DFT results

## Ca3PCl3 (Pm-3m)
r2SCAN+rVV10 results
Bader partial charge averaged over Ca sites: 1.52 e
Bader partial charge averaged over P sites: -2.02 e
Bader partial charge averaged over Cl sites: -0.85 e

## Nb6VRh (Pm-3)
DFT (r2SCAN) results
Bader partial charge averaged over Nb sites: 0.29 e
Bader partial charge averaged over V sites: 0.05 e
Bader partial charge averaged over Rh sites: -1.80 e

## Pd8SiP2 (C2/m)
DFT (r2SCAN) results
Bader partial charge averaged over Pd sites: -0.12 e
Bader partial charge averaged over Si sites: 0.83 e
Bader partial charge averaged over P sites: 0.05 e

## Rb3LiHg2F9 (P-3m1)
DFT (r2SCAN) results
Bader partial charge averaged over Rb sites: 0.91 e
Bader partial charge averaged over Li sites: 0.93 e
Bader partial charge averaged over Hg sites: 1.42 e
Bader partial charge averaged over F sites: -0.72 e

## Cr2O13P3 (P2_1/c)
r2SCAN+U results
Bader partial charge averaged over Cr sites: 2.27 e
Bader partial charge averaged over P sites: 3.89 e
Bader partial charge averaged over O sites: -1.25 e

## Er5B2O6F9 (C2/c)
DFT (r2SCAN) results
Bader partial charge averaged over Er sites: 2.35 e
Bader partial charge averaged over B sites: 2.42 e
Bader partial charge averaged over O sites: -1.55 e
Bader partial charge averaged over F sites: -0.81 e

## ZrBaN2 (P4/nmm)
DFT (r2SCAN) results
Bader partial charge averaged over Ba sites: 1.39 e
Bader partial charge averaged over Zr sites: 2.21 e
Bader partial charge averaged over N sites: -1.80 e

## PtCuLa2O6 (P2_1/m)
r2SCAN+U results
Bader partial charge averaged over La sites: 2.16 e
Bader partial charge averaged over Cu sites: 1.16 e
Bader partial charge averaged over Pt sites: 1.55 e
Bader partial charge averaged over O sites: -1.17 e

## SnAg2Te2 (Pm)
r2SCAN+rVV10 results
Bader partial charge averaged over Ag sites: 0.15 e
Bader partial charge averaged over Sn sites: 0.71 e
Bader partial charge averaged over Te sites: -0.51 e

## MnZn2K3F9 (P4/mmm)
r2SCAN+U results
Bader partial charge averaged over K sites: 0.90 e
Bader partial charge averaged over Zn sites: 1.51 e
Bader partial charge averaged over Mn sites: 1.64 e
Bader partial charge averaged over F sites: -0.82 e

## Zr2Co3Pt3 (Pmmm)
DFT (r2SCAN) results
Bader partial charge averaged over Zr sites: 1.75 e
Bader partial charge averaged over Co sites: -0.08 e
Bader partial charge averaged over Pt sites: -1.08 e

## InVNb2 (P4/mmm)
DFT (r2SCAN) results
Bader partial charge averaged over Nb sites: 0.16 e
Bader partial charge averaged over V sites: 0.29 e
Bader partial charge averaged over In sites: -0.61 e

## SnGaBiO5 (C2/c)
DFT (r2SCAN) results
Bader partial charge averaged over Bi sites: 2.02 e
Bader partial charge averaged over Ga sites: 1.93 e
Bader partial charge averaged over Sn sites: 2.61 e
Bader partial charge averaged over O sites: -1.31 e

## SnKBr3 (Cmcm)
r2SCAN+rVV10 results
Bader partial charge averaged over K sites: 0.85 e
Bader partial charge averaged over Sn sites: 1.20 e
Bader partial charge averaged over Br sites: -0.68 e

## C14H10O2N2Cl2 (P-1)
r2SCAN+rVV10 results
Bader partial charge averaged over C sites: 0.22 e
Bader partial charge averaged over H sites: 0.17 e
Bader partial charge averaged over O sites: -1.25 e
Bader partial charge averaged over N sites: -0.91 e
Bader partial charge averaged over Cl sites: -0.24 e

## Al9MgSc2 (P4/mmm)
DFT (r2SCAN) results
Bader partial charge averaged over Sc sites: 1.27 e
Bader partial charge averaged over Mg sites: 1.58 e
Bader partial charge averaged over Al sites: -0.46 e

## MgMn4Si8O22 (P1)
r2SCAN+U results
Bader partial charge averaged over Mg sites: 1.76 e
Bader partial charge averaged over Mn sites: 1.73 e
Bader partial charge averaged over Si sites: 3.33 e
Bader partial charge averaged over O sites: -1.61 e

## Y8AsTe4Se3 (R-3m)
r2SCAN+rVV10 results
Bader partial charge averaged over Y sites: 1.66 e
Bader partial charge averaged over As sites: -2.16 e
Bader partial charge averaged over Te sites: -1.47 e
Bader partial charge averaged over Se sites: -1.75 e

## In2Zn2Rh3 (C2/m)
DFT (r2SCAN) results
Bader partial charge averaged over Rh sites: -0.66 e
Bader partial charge averaged over Zn sites: 0.32 e
Bader partial charge averaged over In sites: 0.67 e

## GaMgGd (P-62m)
DFT (r2SCAN) results
Bader partial charge averaged over Gd sites: 1.32 e
Bader partial charge averaged over Mg sites: 1.36 e
Bader partial charge averaged over Ga sites: -2.68 e

## Al8Cu4Np (I4/mmm)
DFT (r2SCAN) results
Bader partial charge averaged over Np sites: 1.00 e
Bader partial charge averaged over Cu sites: -1.40 e
Bader partial charge averaged over Al sites: 0.57 e

## Cs2ZnPH (P21/m)
r2SCAN+rVV10 results
Bader partial charge averaged over Cs sites: 0.73 e
Bader partial charge averaged over Zn sites: 0.45 e
Bader partial charge averaged over P sites: -1.33 e
Bader partial charge averaged over H sites: -0.57 e

## YTaN2 (Pnma)
DFT (r2SCAN) results
Bader partial charge averaged over Y sites: 1.88 e
Bader partial charge averaged over Ta sites: 1.77 e
Bader partial charge averaged over N sites: -1.83 e

## InNiCa (Pnma)
DFT (r2SCAN) results
Bader partial charge averaged over Ca sites: 1.32 e
Bader partial charge averaged over Ni sites: -0.96 e
Bader partial charge averaged over In sites: -0.37 e